DFT results

r²SCAN predicts that HgTi(AsO4)2 (space group C2/m) has a principal EFG component Vzz at the Ti site of -2.82 ×10²¹ V/m², a quadrupole asymmetry parameter for titanium of 0.72, an abs(CQ) for Ti of 16.8 MHz, a highest NQR transition frequency for Ti of 3.41 MHz, a principal EFG component Vzz at the As site of 1.97 ×10²¹ V/m² and a quadrupole asymmetry parameter for arsenic of 0.59.

r²SCAN predicts that orthorhombic La5CoAu2 (space group Pbam, no. 55) has an optical reflectivity R at 450 nm of 56 %, an optical reflectivity R at 550 nm of 60 %, an optical reflectivity R at 633 nm of 61 % and an optical reflectivity R at 650 nm of 61 %.

r²SCAN predicts that orthorhombic Ca2Al3O5(OH)3 (space group Cmce, no. 64) has a formation energy relative to the convex hull of 0.0 meV per atom, a cohesion energy of 5.52 eV/atom and a mass density of 2.76 g cm⁻³. In experiments on it, the density is 2.74 g/cm³ (single crystal, X-ray density, X-ray diffraction).

HSE06 + spin-orbit coupling predicts that electrons in the conduction band of tetragonal InAlTe2 (space group I4/mcm, no. 140) has a peak τ-scaled power factor σS²/τ at 300 K under the constraint abs(S) ≥ 100 μV K⁻¹ of 2.8 ×10¹⁰ W/(m K² s) and a peak τ-scaled power factor σS²/τ at 600 K under the constraint abs(S) ≥ 100 μV K⁻¹ of 12 ×10¹⁰ W/(m K² s).

r²SCAN predicts that orthorhombic Ta2PdPt (space group Cmmm, no. 65) (remark: metallic, and in good metals electrons carry most of the heat) has an electronic thermal conductivity κe at 300 K estimated using the Wiedemann-Franz law of 54 W/mK, a Pugh's ratio B/G of 2.40, a longitudinal acoustic velocity of 4.72 km s⁻¹, a transverse speed of sound of 2.44 km s⁻¹, an average sound velocity of 2.74 km s⁻¹, a T_Debye of 323 K and a minimum lattice thermal conductivity of 0.84 W/mK.

r²SCAN predicts that Sr3Cu2P4 (space group C2/m) has a Sr 4d PDOS at EF (states/eV/Sr atom) of 0.057, a Cu 3d PDOS at EF (states/eV/Cu atom) of 0.068 and a P 3p PDOS at EF (states/eV/P atom) of 0.18.

r²SCAN shifted to the HSE06 gap gives cubic Na6ZnCl8 (space group Fm-3m, no. 225) a threshold energy for direct absorption of 10 per micrometer of 6.82 eV, a direct absorption coefficient at 589 nm of 0.00 per μm and a limiting efficiency of a 0.5-micrometre-thick solar cell based on the direct absorption spectrum of 0.0 %.

r²SCAN+rVV10 shifted to the HSE06 gap predicts that triclinic AsBr5Cl6 (space group P-1, no. 2) has an index of refraction at 589 nm along a principal axis tilted 60° from a of 1.92, a refractive index at 589 nm at 43° to the c axis of 2.47 and an index of refraction at 589 nm along a principal axis tilted 42° from a of 2.99.

r²SCAN predicts that RhAuZn2 (space group P4/mmm) has a N(EF) of 0.32 per eV per atom.

PBEsol gives tetragonal Sc2O2ClBr (space group P4mm, no. 99) an elastic tensor component C33 of 13.34 GPa, an elastic tensor component C44 of 4.30 GPa and a Poisson's ratio from the Hill-averaged bulk and shear moduli of 0.240.

HSE06 predicts that cubic CoFe7 (space group Fm-3m, no. 225) (at the lattice parameters of CoCu7) has a calculated electronic band gap of 0.00 eV.

r²SCAN predicts that orthorhombic SrAgZn (space group Imm2, no. 44) has an elastic modulus c11 of 75.4 GPa, an elastic modulus c12 of 26.9 GPa, an elastic modulus c13 of 43.2 GPa, an elastic modulus c22 of 50.8 GPa, an elastic modulus c23 of 23.3 GPa and an elastic modulus c33 of 61.7 GPa.